Q: What does r2SCAN+U shifted to the HSE06 gap give for TiNbO4 in #12?
A: The calculated onset above band gap is 0.09 eV, the onset of direct absorption at 10 per μm is 1.83 eV, the direct absorption at 589 nm is 13 per μm and the efficiency of an ideal solar cell 0.5 μm thick by direct absorption is 28.5 %.

Task: estimate the r2SCAN shifted to the HSE06 gap result for K3Li2ZnF8 in #12.
Answer: calculated onset above band gap 0.02 eV, onset of direct absorption at 10 per μm 2.69 eV, direct absorption at 589 nm 0.00 per μm and efficiency of an ideal solar cell 0.5 μm thick by direct absorption 6.1 %

Task: estimate the r2SCAN shifted to the HSE06 gap result for Mg2CdPuO6 in #146.
Answer: calculated onset above band gap 0.02 eV, onset of direct absorption at 10 per μm 3.88 eV, direct absorption at 589 nm 0.00 per μm and efficiency of an ideal solar cell 0.5 μm thick by direct absorption 7.7 %

Q: What does r2SCAN+U shifted to the HSE06 gap give for CoMnO3 in C2/m?
A: The calculated onset above band gap is 0.18 eV, the onset of direct absorption at 10 per μm is 2.50 eV, the direct absorption at 589 nm is 1.9 per μm and the efficiency of an ideal solar cell 0.5 μm thick by direct absorption is 18.9 %.

Task: estimate the r2SCAN+U shifted to the HSE06 gap result for Cs2BaCo2O6 in C2/m.
Answer: calculated onset above band gap 0.09 eV, direct absorption at 589 nm 0.00 per μm and efficiency of an ideal solar cell 0.5 μm thick by direct absorption 7.6 %

Q: What does r2SCAN+rVV10 shifted to the HSE06 gap give for C12H36Cl2MoP4 in I-42m?
A: The calculated onset above band gap is 0.06 eV, the onset of direct absorption at 10 per μm is 4.54 eV, the direct absorption at 589 nm is 0.00 per μm and the efficiency of an ideal solar cell 0.5 μm thick by direct absorption is 2.6 %.

Task: estimate the r2SCAN shifted to the HSE06 gap result for Ag3SeF in #14.
Answer: calculated onset above band gap 0.04 eV, onset of direct absorption at 10 per μm 1.79 eV, direct absorption at 589 nm 17 per μm and efficiency of an ideal solar cell 0.5 μm thick by direct absorption 21.8 %

Q: What does r2SCAN+U shifted to the HSE06 gap give for FeV2(PO4)3 in #2?
A: The calculated onset above band gap is 0.03 eV, the onset of direct absorption at 10 per μm is 1.56 eV and the efficiency of an ideal solar cell 0.5 μm thick by direct absorption is 24.1 %.

Q: What does r2SCAN shifted to the HSE06 gap give for dimercury(I) monofluorophosphate in #72?
A: The calculated onset above band gap is 0.95 eV, the onset of direct absorption at 10 per μm is 4.08 eV, the direct absorption at 589 nm is 0.00 per μm and the efficiency of an ideal solar cell 0.5 μm thick by direct absorption is 2.7 %.

Q: What does r2SCAN+U shifted to the HSE06 gap give for TlFePaO5 in #2?
A: The calculated onset above band gap is 0.15 eV, the onset of direct absorption at 10 per μm is 1.33 eV, the direct absorption at 589 nm is 0.52 per μm and the efficiency of an ideal solar cell 0.5 μm thick by direct absorption is 21.9 %.

Task: estimate the r2SCAN shifted to the HSE06 gap result for orthorhombic Ag8SiS6.
Answer: calculated onset above band gap 0.16 eV, onset of direct absorption at 10 per μm 2.87 eV, direct absorption at 589 nm 3.9 per μm and efficiency of an ideal solar cell 0.5 μm thick by direct absorption 24.1 %

Task: estimate the r2SCAN+rVV10 shifted to the HSE06 gap result for BiMnSe2Br in C2/m.
Answer: calculated onset above band gap 0.32 eV, onset of direct absorption at 10 per μm 2.66 eV, direct absorption at 589 nm 0.011 per μm and efficiency of an ideal solar cell 0.5 μm thick by direct absorption 14.6 %

Task: estimate the r2SCAN shifted to the HSE06 gap result for Cd2RhF8 in #12.
Answer: calculated onset above band gap 0.05 eV, onset of direct absorption at 10 per μm 2.40 eV, direct absorption at 589 nm 0.00 per μm and efficiency of an ideal solar cell 0.5 μm thick by direct absorption 7.8 %

Q: What does r2SCAN+rVV10 shifted to the HSE06 gap give for GdAgSe2 in #109?
A: The calculated onset above band gap is 0.41 eV, the onset of direct absorption at 10 per μm is 2.79 eV, the direct absorption at 589 nm is 4.1 per μm and the efficiency of an ideal solar cell 0.5 μm thick by direct absorption is 20.9 %.

Q: What does r2SCAN shifted to the HSE06 gap give for Ag2TeO5 in Cc?
A: The calculated onset above band gap is 0.01 eV, the onset of direct absorption at 10 per μm is 1.47 eV, the direct absorption at 589 nm is 22 per μm and the efficiency of an ideal solar cell 0.5 μm thick by direct absorption is 32.5 %.

Task: estimate the r2SCAN+rVV10 shifted to the HSE06 gap result for Cs2Nd2PaSe6 in C2/m (remark: 4f levels left out).
Answer: calculated onset above band gap 0.06 eV, onset of direct absorption at 10 per μm 4.24 eV, direct absorption at 589 nm 1.5 per μm and efficiency of an ideal solar cell 0.5 μm thick by direct absorption 15.6 %

Task: estimate the r2SCAN+rVV10 shifted to the HSE06 gap result for BaAg2SiTe2S2 in #5.
Answer: calculated onset above band gap 0.99 eV, onset of direct absorption at 10 per μm 3.03 eV, direct absorption at 589 nm 0.54 per μm and efficiency of an ideal solar cell 0.5 μm thick by direct absorption 12.3 %

Task: estimate the r2SCAN+rVV10 shifted to the HSE06 gap result for C7H5FeNO5 in P21/c.
Answer: calculated onset above band gap 0.03 eV, onset of direct absorption at 10 per μm 1.55 eV and efficiency of an ideal solar cell 0.5 μm thick by direct absorption 30.1 %

Q: What does r2SCAN shifted to the HSE06 gap give for LuBiO4 in #14?
A: The calculated onset above band gap is 0.16 eV, the onset of direct absorption at 10 per μm is 2.88 eV, the direct absorption at 589 nm is 0.00 per μm and the efficiency of an ideal solar cell 0.5 μm thick by direct absorption is 16.2 %.

Task: estimate the r2SCAN shifted to the HSE06 gap result for Na2PuO4 in #55.
Answer: calculated onset above band gap 0.00 eV, onset of direct absorption at 10 per μm 2.54 eV, direct absorption at 589 nm 0.00 per μm and efficiency of an ideal solar cell 0.5 μm thick by direct absorption 11.3 %

Task: estimate the r2SCAN shifted to the HSE06 gap result for LaVON2 in #1.
Answer: calculated onset above band gap 0.05 eV, onset of direct absorption at 10 per μm 2.57 eV, direct absorption at 589 nm 6.3 per μm and efficiency of an ideal solar cell 0.5 μm thick by direct absorption 24.3 %

Q: What does r2SCAN shifted to the HSE06 gap + spin-orbit coupling give for K2Bi2SnS6 in #12?
A: The calculated onset above band gap is 0.37 eV, the onset of direct absorption at 10 per μm is 2.66 eV, the direct absorption at 589 nm is 0.17 per μm and the efficiency of an ideal solar cell 0.5 μm thick by direct absorption is 15.6 %.

Q: What does r2SCAN shifted to the HSE06 gap give for Sr2Np2N5 in #46?
A: The calculated onset above band gap is 0.02 eV, the onset of direct absorption at 10 per μm is 2.08 eV, the direct absorption at 589 nm is 11 per μm and the efficiency of an ideal solar cell 0.5 μm thick by direct absorption is 26.0 %.

Task: estimate the r2SCAN+U+rVV10 shifted to the HSE06 gap result for MnFe2Br8 in #12.
Answer: calculated onset above band gap 0.03 eV, onset of direct absorption at 10 per μm 2.86 eV, direct absorption at 589 nm 0.00 per μm and efficiency of an ideal solar cell 0.5 μm thick by direct absorption 10.5 %

Q: What does r2SCAN+rVV10 shifted to the HSE06 gap give for Li2AgThCl8 in #2?
A: The calculated onset above band gap is 0.05 eV, the onset of direct absorption at 10 per μm is 1.60 eV, the direct absorption at 589 nm is 7.8 per μm and the efficiency of an ideal solar cell 0.5 μm thick by direct absorption is 23.3 %.

Task: estimate the r2SCAN+rVV10 shifted to the HSE06 gap result for Na3CaEu2BiSb2 in #38.
Answer: calculated onset above band gap 0.00 eV, direct absorption at 589 nm 12 per μm and efficiency of an ideal solar cell 0.5 μm thick by direct absorption 33.2 %

Q: What does r2SCAN+rVV10 shifted to the HSE06 gap give for AgPbH2Cl8 in #2?
A: The calculated onset above band gap is 0.03 eV, the onset of direct absorption at 10 per μm is 1.72 eV, the direct absorption at 589 nm is 0.15 per μm and the efficiency of an ideal solar cell 0.5 μm thick by direct absorption is 19.6 %.

Q: What does r2SCAN+rVV10 shifted to the HSE06 gap give for K2Pa2S5 in Cmce?
A: The calculated onset above band gap is 0.03 eV, the onset of direct absorption at 10 per μm is 0.80 eV, the direct absorption at 589 nm is 5.2 per μm and the efficiency of an ideal solar cell 0.5 μm thick by direct absorption is 23.9 %.

Task: estimate the r2SCAN shifted to the HSE06 gap result for Tb3FeGaS7 in #173 (remark: 4f levels left out).
Answer: calculated onset above band gap 0.37 eV, onset of direct absorption at 10 per μm 3.59 eV, direct absorption at 589 nm 0.00 per μm and efficiency of an ideal solar cell 0.5 μm thick by direct absorption 3.7 %

Task: estimate the r2SCAN+rVV10 shifted to the HSE06 gap result for Cs2HgTl2Te2 in #12.
Answer: calculated onset above band gap 0.51 eV and onset of direct absorption at 10 per μm 1.96 eV

Q: What does r2SCAN shifted to the HSE06 gap give for RuAsTe in #14?
A: The calculated onset above band gap is 0.65 eV, the onset of direct absorption at 10 per μm is 1.51 eV, the direct absorption at 589 nm is 27 per μm and the efficiency of an ideal solar cell 0.5 μm thick by direct absorption is 14.1 %.

Task: estimate the r2SCAN shifted to the HSE06 gap result for RbMn5S8 in #1.
Answer: calculated onset above band gap 0.18 eV, onset of direct absorption at 10 per μm 1.47 eV, direct absorption at 589 nm 26 per μm and efficiency of an ideal solar cell 0.5 μm thick by direct absorption 27.2 %